Computed values

formula  space group  system  functional  fractional contribution of the wave-like channel to κph at T = 300 K from the BTE using a machine-learning potential (MLP) [%]  τ_4ph⁻¹/τ_tot⁻¹ for heat-carrying phonons at T = 300 K (machine-learned potential, Boltzmann equation) [%]  Λ50 at 300 K (phonon BTE, MLIP) [nm]  a-axis lattice thermal conductivity at 300 K (BTE, machine-learned potential) [W/(m·K)]  b-axis lattice thermal conductivity at 300 K (machine-learned interatomic potential, phonon BTE) [W/(m·K)]  c-axis phonon thermal conductivity κph at T = 300 K (Boltzmann transport equation, MLFF) [W/(m·K)]
BaCu2Ge2O7  #62  temperature: 300  Boltzmann equation in PET-OMat, on a structure that the potential relaxed and DFT didn't  16.96  9.7  24.1  1.77  2.50  2.96
TaNiGa  #216  temperature: 300  Boltzmann equation in PET-MAD, on a structure that the potential relaxed and DFT didn't  0.00  3.0  87.5  20.35  20.35  20.35